DFT results

r²SCAN+rVV10 gives Ta$_2$SnVS$_8$ (Pmm2) (remark: doubtful) a net spin moment of 0.16 μB per atom.